DFT results

formula  space group  system  functional  remark  Seebeck coefficient at 300 K and a carrier concentration of 1e+18 cm⁻³ [μV/K]  Seebeck coefficient at 300 K and a carrier concentration of 1e+19 cm⁻³ [μV/K]  Seebeck coefficient at 300 K and a carrier concentration of 1e+20 cm⁻³ [μV/K]  Seebeck coefficient at 300 K and a carrier concentration of 1e+21 cm⁻³ [μV/K]
Ag2SiS3  P21/c  holes  r²SCAN with spin–orbit coupling  -  626  428  236  81
AgZrF5  Immm, orthorhombic  positive charge carriers (holes)  r²SCAN with spin–orbit coupling  -  758  560  363  172
Sn4TeS3  Pm, monoclinic  mobile electrons  r²SCAN with spin–orbit coupling  The undoped crystal's own electrons and holes change the coefficient by 10 μV/K or more up to 10¹⁸ per cm³ at 600 K and up to 10¹⁹ at 900 K, and the second set's often at heavier doping and lower temperature too. Those values hang on the gap, and on giving electrons and holes the same relaxation time. r2SCAN usually makes a gap too narrow. HSE06 gives these bands a gap of 0.66 eV  -494  -300  -128  -52
Nb5Ga13  Cmmm  holes  r²SCAN with spin–orbit coupling  The undoped crystal's own electrons and holes change the coefficient by 10 μV/K or more up to 10²¹ per cm³ at 300 K, up to 10²¹ at 600 K and up to 10²¹ at 900 K, and the second set's often at heavier doping and lower temperature too. Those values hang on the overlap, and on giving electrons and holes the same relaxation time. HSE06 gives these bands no gap  11  11  11  11
C6H6N4O3Pb  P-1, triclinic  positive charge carriers (holes)  r²SCAN with spin–orbit coupling  -  698  500  303  112
Dy2O2(SO4)  C2/c, monoclinic  mobile electrons  r²SCAN with spin–orbit coupling  -  -518  -322  -145  -35
perovskite KMgH3  -  positive charge carriers (holes)  r²SCAN with spin–orbit coupling  -  567  370  184  57
Na4TeO5  P-1  holes  HSE06 with spin–orbit coupling  The holes are so heavy that they may hop rather than move in bands, which the calculation assumes  809  611  413  217
Zn4P6N12Se  I-43m, cubic  positive charge carriers (holes)  HSE06 with spin–orbit coupling  -  783  584  387  194
Ba2CaMoO6  Fm-3m, cubic  positive charge carriers (holes)  r²SCAN with spin–orbit coupling  -  762  563  366  177
AgZnInF6  P-31c, trigonal  positive charge carriers (holes)  r²SCAN with spin–orbit coupling  The holes are so heavy that they may hop rather than move in bands, which the calculation assumes  799  601  402  203
Pd3V2S8  P-3m1, trigonal  mobile electrons  HSE06 with spin–orbit coupling  -  -553  -356  -174  -46